Formula  Space group  System  Theory  Remark  Result
Zn8Se7S  F-43m  holes  HSE06 + SOC  -  Seebeck coefficient at 600 K and a carrier concentration of 1e+18 cm⁻³ 600 μV/K; Seebeck coefficient at 600 K and a carrier concentration of 1e+19 cm⁻³ 403 μV/K; Seebeck coefficient at 600 K and a carrier concentration of 1e+20 cm⁻³ 217 μV/K; Seebeck coefficient at 600 K and a carrier concentration of 1e+21 cm⁻³ 86 μV/K
trigonal Ca$_3$STe$_2$  P$\bar{3}$m1  hole carriers  HSE06 + SOC  -  Seebeck coefficient at 600 K and a carrier concentration of 1e+18 cm⁻³ 484 μV/K; Seebeck coefficient at 600 K and a carrier concentration of 1e+19 cm⁻³ 290 μV/K; Seebeck coefficient at 600 K and a carrier concentration of 1e+20 cm⁻³ 124 μV/K; Seebeck coefficient at 600 K and a carrier concentration of 1e+21 cm⁻³ 46 μV/K
CdSnAsP  R3m  holes  r2SCAN + SOC  The undoped crystal's own electrons and holes change the coefficient by 10 μV/K or more up to 10²⁰ per cm³ at 300 K, up to 10²⁰ at 600 K and up to 10²⁰ at 900 K, and the second set's often at heavier doping and lower temperature too. Those values, of which some even have their sign reversed, hang on the overlap, and on giving electrons and holes the same relaxation time. r2SCAN can close a real gap. HSE06 gives these bands a gap of 0.05 eV  Seebeck coefficient at 600 K and a carrier concentration of 1e+18 cm⁻³ -35 μV/K; Seebeck coefficient at 600 K and a carrier concentration of 1e+19 cm⁻³ -24 μV/K; Seebeck coefficient at 600 K and a carrier concentration of 1e+20 cm⁻³ 69 μV/K; Seebeck coefficient at 600 K and a carrier concentration of 1e+21 cm⁻³ 66 μV/K
tetragonal Ca$_4$F$_{10}$Mg  I4/m  hole carriers  r2SCAN + SOC  -  Seebeck coefficient at 600 K and a carrier concentration of 1e+18 cm⁻³ 822 μV/K; Seebeck coefficient at 600 K and a carrier concentration of 1e+19 cm⁻³ 624 μV/K; Seebeck coefficient at 600 K and a carrier concentration of 1e+20 cm⁻³ 426 μV/K; Seebeck coefficient at 600 K and a carrier concentration of 1e+21 cm⁻³ 232 μV/K
PrAlO3  Pm-3m  electrons  HSE06  -  Seebeck coefficient at 600 K and a carrier concentration of 1e+18 cm⁻³ -526 μV/K; Seebeck coefficient at 600 K and a carrier concentration of 1e+19 cm⁻³ -329 μV/K; Seebeck coefficient at 600 K and a carrier concentration of 1e+20 cm⁻³ -149 μV/K
monoclinic B$_3$Cd$_4$O$_{10}$Y  Cm  mobile electrons  r2SCAN + SOC  -  Seebeck coefficient at 600 K and a carrier concentration of 1e+18 cm⁻³ -466 μV/K; Seebeck coefficient at 600 K and a carrier concentration of 1e+19 cm⁻³ -272 μV/K; Seebeck coefficient at 600 K and a carrier concentration of 1e+20 cm⁻³ -105 μV/K
cubic titanium disulfide  -  mobile electrons  r2SCAN + SOC  The undoped crystal's own electrons and holes change the coefficient by 10 μV/K or more up to 10¹⁹ per cm³ at 300 K, up to 10²⁰ at 600 K and up to 10²⁰ at 900 K, and the second set's often at heavier doping and lower temperature too. Those values, of which some even have their sign reversed, hang on the gap, and on giving electrons and holes the same relaxation time. r2SCAN usually makes a gap too narrow. HSE06 gives these bands a gap of 0.23 eV  Seebeck coefficient at 600 K and a carrier concentration of 1e+18 cm⁻³ -3 μV/K; Seebeck coefficient at 600 K and a carrier concentration of 1e+19 cm⁻³ -15 μV/K; Seebeck coefficient at 600 K and a carrier concentration of 1e+20 cm⁻³ -94 μV/K; Seebeck coefficient at 600 K and a carrier concentration of 1e+21 cm⁻³ -68 μV/K
triclinic O$_{12}$Sc$_4$Ti$_3$  P1  hole carriers  HSE06 + SOC  -  Seebeck coefficient at 600 K and a carrier concentration of 1e+18 cm⁻³ 791 μV/K; Seebeck coefficient at 600 K and a carrier concentration of 1e+19 cm⁻³ 592 μV/K; Seebeck coefficient at 600 K and a carrier concentration of 1e+20 cm⁻³ 394 μV/K; Seebeck coefficient at 600 K and a carrier concentration of 1e+21 cm⁻³ 200 μV/K
tetragonal AlGaSe$_4$Sr  P4/nbm  hole carriers  r2SCAN + SOC  -  Seebeck coefficient at 600 K and a carrier concentration of 1e+18 cm⁻³ 698 μV/K; Seebeck coefficient at 600 K and a carrier concentration of 1e+19 cm⁻³ 500 μV/K; Seebeck coefficient at 600 K and a carrier concentration of 1e+20 cm⁻³ 302 μV/K; Seebeck coefficient at 600 K and a carrier concentration of 1e+21 cm⁻³ 114 μV/K
AgAl5Se8  P-42m  electrons  HSE06 + SOC  -  Seebeck coefficient at 600 K and a carrier concentration of 1e+18 cm⁻³ -472 μV/K; Seebeck coefficient at 600 K and a carrier concentration of 1e+19 cm⁻³ -289 μV/K; Seebeck coefficient at 600 K and a carrier concentration of 1e+20 cm⁻³ -159 μV/K; Seebeck coefficient at 600 K and a carrier concentration of 1e+21 cm⁻³ -75 μV/K
cubic magnesium scandium sulfide  Fd$\bar{3}$m  mobile electrons  r2SCAN + SOC  -  Seebeck coefficient at 600 K and a carrier concentration of 1e+18 cm⁻³ -602 μV/K; Seebeck coefficient at 600 K and a carrier concentration of 1e+19 cm⁻³ -407 μV/K; Seebeck coefficient at 600 K and a carrier concentration of 1e+20 cm⁻³ -231 μV/K; Seebeck coefficient at 600 K and a carrier concentration of 1e+21 cm⁻³ -96 μV/K
monoclinic In$_2$O$_5$Sr$_2$  C2/m  hole carriers  HSE06 + SOC  -  Seebeck coefficient at 600 K and a carrier concentration of 1e+18 cm⁻³ 737 μV/K; Seebeck coefficient at 600 K and a carrier concentration of 1e+19 cm⁻³ 538 μV/K; Seebeck coefficient at 600 K and a carrier concentration of 1e+20 cm⁻³ 341 μV/K; Seebeck coefficient at 600 K and a carrier concentration of 1e+21 cm⁻³ 157 μV/K
orthorhombic indium(III) oxide  Pnma  mobile electrons  HSE06 + SOC  -  Seebeck coefficient at 600 K and a carrier concentration of 1e+18 cm⁻³ -355 μV/K; Seebeck coefficient at 600 K and a carrier concentration of 1e+19 cm⁻³ -171 μV/K; Seebeck coefficient at 600 K and a carrier concentration of 1e+20 cm⁻³ -52 μV/K
monoclinic barium selenite  P2$_1$/m  mobile electrons  r2SCAN + SOC  -  Seebeck coefficient at 600 K and a carrier concentration of 1e+18 cm⁻³ -707 μV/K; Seebeck coefficient at 600 K and a carrier concentration of 1e+19 cm⁻³ -509 μV/K; Seebeck coefficient at 600 K and a carrier concentration of 1e+20 cm⁻³ -314 μV/K; Seebeck coefficient at 600 K and a carrier concentration of 1e+21 cm⁻³ -140 μV/K
orthorhombic bismuth selenoiodide  Pnma  hole carriers  HSE06 + SOC  -  Seebeck coefficient at 600 K and a carrier concentration of 1e+18 cm⁻³ 699 μV/K; Seebeck coefficient at 600 K and a carrier concentration of 1e+19 cm⁻³ 501 μV/K; Seebeck coefficient at 600 K and a carrier concentration of 1e+20 cm⁻³ 305 μV/K; Seebeck coefficient at 600 K and a carrier concentration of 1e+21 cm⁻³ 131 μV/K
Cs2PdH4  P42/mnm  holes  r2SCAN + SOC  The holes are so heavy that they may hop rather than move in bands, which the calculation assumes  Seebeck coefficient at 600 K and a carrier concentration of 1e+18 cm⁻³ 827 μV/K; Seebeck coefficient at 600 K and a carrier concentration of 1e+19 cm⁻³ 628 μV/K; Seebeck coefficient at 600 K and a carrier concentration of 1e+20 cm⁻³ 430 μV/K; Seebeck coefficient at 600 K and a carrier concentration of 1e+21 cm⁻³ 228 μV/K
orthorhombic NO$_3$Sr$_2$Ta  Cmcm  mobile electrons  HSE06 + SOC  -  Seebeck coefficient at 600 K and a carrier concentration of 1e+18 cm⁻³ -542 μV/K; Seebeck coefficient at 600 K and a carrier concentration of 1e+19 cm⁻³ -344 μV/K; Seebeck coefficient at 600 K and a carrier concentration of 1e+20 cm⁻³ -148 μV/K
ZnInGaTe2Se2  P1  holes  r2SCAN + SOC  -  Seebeck coefficient at 600 K and a carrier concentration of 1e+18 cm⁻³ 598 μV/K; Seebeck coefficient at 600 K and a carrier concentration of 1e+19 cm⁻³ 402 μV/K; Seebeck coefficient at 600 K and a carrier concentration of 1e+20 cm⁻³ 224 μV/K; Seebeck coefficient at 600 K and a carrier concentration of 1e+21 cm⁻³ 96 μV/K
orthorhombic Cs$_3$IO$_5$  Cmcm  mobile electrons  r2SCAN + SOC  -  Seebeck coefficient at 600 K and a carrier concentration of 1e+18 cm⁻³ -526 μV/K; Seebeck coefficient at 600 K and a carrier concentration of 1e+19 cm⁻³ -330 μV/K; Seebeck coefficient at 600 K and a carrier concentration of 1e+20 cm⁻³ -151 μV/K; Seebeck coefficient at 600 K and a carrier concentration of 1e+21 cm⁻³ -53 μV/K
monoclinic AuLa$_3$O$_6$  P2/m  mobile electrons  HSE06 + SOC  -  Seebeck coefficient at 600 K and a carrier concentration of 1e+18 cm⁻³ -641 μV/K; Seebeck coefficient at 600 K and a carrier concentration of 1e+19 cm⁻³ -444 μV/K; Seebeck coefficient at 600 K and a carrier concentration of 1e+20 cm⁻³ -250 μV/K; Seebeck coefficient at 600 K and a carrier concentration of 1e+21 cm⁻³ -87 μV/K
monoclinic In$_6$Se$_7$  P2$_1$/m  mobile electrons  r2SCAN + SOC  The undoped crystal's own electrons and holes change the coefficient by 10 μV/K or more up to 10¹⁸ per cm³ at 300 K, up to 10¹⁹ at 600 K and up to 10²⁰ at 900 K, and the second set's often at heavier doping and lower temperature too. Those values hang on the gap, and on giving electrons and holes the same relaxation time. r2SCAN usually makes a gap too narrow. HSE06 gives these bands a gap of 0.30 eV  Seebeck coefficient at 600 K and a carrier concentration of 1e+18 cm⁻³ -53 μV/K; Seebeck coefficient at 600 K and a carrier concentration of 1e+19 cm⁻³ -136 μV/K; Seebeck coefficient at 600 K and a carrier concentration of 1e+20 cm⁻³ -143 μV/K; Seebeck coefficient at 600 K and a carrier concentration of 1e+21 cm⁻³ -47 μV/K
trigonal slaked lime  P$\bar{3}$m1  hole carriers  HSE06 + SOC  -  Seebeck coefficient at 600 K and a carrier concentration of 1e+18 cm⁻³ 785 μV/K; Seebeck coefficient at 600 K and a carrier concentration of 1e+19 cm⁻³ 587 μV/K; Seebeck coefficient at 600 K and a carrier concentration of 1e+20 cm⁻³ 390 μV/K; Seebeck coefficient at 600 K and a carrier concentration of 1e+21 cm⁻³ 204 μV/K
orthorhombic MoO$_8$V$_2$  Cmm2  hole carriers  HSE06 + SOC  -  Seebeck coefficient at 600 K and a carrier concentration of 1e+18 cm⁻³ 728 μV/K; Seebeck coefficient at 600 K and a carrier concentration of 1e+19 cm⁻³ 530 μV/K; Seebeck coefficient at 600 K and a carrier concentration of 1e+20 cm⁻³ 332 μV/K; Seebeck coefficient at 600 K and a carrier concentration of 1e+21 cm⁻³ 139 μV/K
rhombohedral Ba$_3$IrLaO$_6$  R$\bar{3}$c  mobile electrons  r2SCAN + SOC  -  Seebeck coefficient at 600 K and a carrier concentration of 1e+18 cm⁻³ -640 μV/K; Seebeck coefficient at 600 K and a carrier concentration of 1e+19 cm⁻³ -442 μV/K; Seebeck coefficient at 600 K and a carrier concentration of 1e+20 cm⁻³ -247 μV/K; Seebeck coefficient at 600 K and a carrier concentration of 1e+21 cm⁻³ -78 μV/K